{"formula": "cubic Mg6 O8 Sn1", "sg": "No. 225", "case": "valence-band holes", "xc": "HSE06 + spin-orbit coupling", "thermopower at 600 K for a doping level of 1e+18 cm⁻³ [μV K⁻¹]": 802, "thermopower at 600 K for a doping level of 1e+19 cm⁻³ [μV K⁻¹]": 604, "thermopower at 600 K for a doping level of 1e+20 cm⁻³ [μV K⁻¹]": 405, "thermopower at 600 K for a doping level of 1e+21 cm⁻³ [μV K⁻¹]": 206}
{"formula": "Ag4CdGe2S7", "sg": "Cc", "case": "electrons", "xc": "HSE06 + spin-orbit coupling", "thermopower at 600 K for a doping level of 1e+18 cm⁻³ [μV K⁻¹]": -378, "thermopower at 600 K for a doping level of 1e+19 cm⁻³ [μV K⁻¹]": -192, "thermopower at 600 K for a doping level of 1e+20 cm⁻³ [μV K⁻¹]": -62}
{"formula": "wurtzstannite Cu2HgGeS4", "case": "conduction electrons", "xc": "HSE06 + spin-orbit coupling", "thermopower at 600 K for a doping level of 1e+18 cm⁻³ [μV K⁻¹]": -350, "thermopower at 600 K for a doping level of 1e+19 cm⁻³ [μV K⁻¹]": -168, "thermopower at 600 K for a doping level of 1e+20 cm⁻³ [μV K⁻¹]": -55}
{"formula": "TaSbF10", "sg": "P-1", "case": "electrons", "xc": "HSE06 + spin-orbit coupling", "thermopower at 600 K for a doping level of 1e+18 cm⁻³ [μV K⁻¹]": -612, "thermopower at 600 K for a doping level of 1e+19 cm⁻³ [μV K⁻¹]": -414, "thermopower at 600 K for a doping level of 1e+20 cm⁻³ [μV K⁻¹]": -222, "thermopower at 600 K for a doping level of 1e+21 cm⁻³ [μV K⁻¹]": -59}
{"formula": "orthorhombic Mg1 N4 Ta2", "sg": "No. 63", "case": "valence-band holes", "xc": "HSE06 + spin-orbit coupling", "thermopower at 600 K for a doping level of 1e+18 cm⁻³ [μV K⁻¹]": 504, "thermopower at 600 K for a doping level of 1e+19 cm⁻³ [μV K⁻¹]": 311, "thermopower at 600 K for a doping level of 1e+20 cm⁻³ [μV K⁻¹]": 160, "thermopower at 600 K for a doping level of 1e+21 cm⁻³ [μV K⁻¹]": 103}
{"formula": "orthorhombic Ca2 O4 Ti1", "sg": "No. 70", "case": "conduction electrons", "xc": "HSE06 + spin-orbit coupling", "thermopower at 600 K for a doping level of 1e+18 cm⁻³ [μV K⁻¹]": -520, "thermopower at 600 K for a doping level of 1e+19 cm⁻³ [μV K⁻¹]": -324, "thermopower at 600 K for a doping level of 1e+20 cm⁻³ [μV K⁻¹]": -144, "thermopower at 600 K for a doping level of 1e+21 cm⁻³ [μV K⁻¹]": -40}
{"formula": "tetragonal Ba1 O6 Sc2 Sr2", "sg": "No. 139", "case": "valence-band holes", "xc": "r²SCAN + spin-orbit coupling", "thermopower at 600 K for a doping level of 1e+18 cm⁻³ [μV K⁻¹]": 691, "thermopower at 600 K for a doping level of 1e+19 cm⁻³ [μV K⁻¹]": 493, "thermopower at 600 K for a doping level of 1e+20 cm⁻³ [μV K⁻¹]": 299, "thermopower at 600 K for a doping level of 1e+21 cm⁻³ [μV K⁻¹]": 127}
{"formula": "KNaNdTaO5", "sg": "P4/nmm", "case": "holes", "xc": "r²SCAN + spin-orbit coupling", "thermopower at 600 K for a doping level of 1e+18 cm⁻³ [μV K⁻¹]": 679, "thermopower at 600 K for a doping level of 1e+19 cm⁻³ [μV K⁻¹]": 481, "thermopower at 600 K for a doping level of 1e+20 cm⁻³ [μV K⁻¹]": 285, "thermopower at 600 K for a doping level of 1e+21 cm⁻³ [μV K⁻¹]": 116}